Computed values

V3Mn2O8 [No. 29] (gap: HSE06, wavelength: 248, period: 100, width: 30, height: 150) was studied in r2SCAN+U with the gap of HSE06, with independent particles, where its film's refractive index n at 248 nm equals 2.50 and its film's extinction coefficient k at 248 nm equals 0.52.